Computed values

We ran LDA on tetragonal SnGeS2 [P4/mmm] and found that its cell volume V is 84.25 Å³ and its number of formula units Z is 1. When monoclinic Al4GeO8 [C2/m] is calculated with PBE, the cell volume (Z = 2) is 265.6 Å³ and the volume per atom is 10.21 Å³. We ran r²SCAN on rhombohedral In3N [R3m] and found that its volume of the conventional unit cell (hexagonal axes, 24 atoms) is 514.1 Å³. We ran r²SCAN+rVV10 on hexagonal MoSeTe [P63mc] and found that its cell volume V is 138.3 Å³ and its number of formula units Z is 2.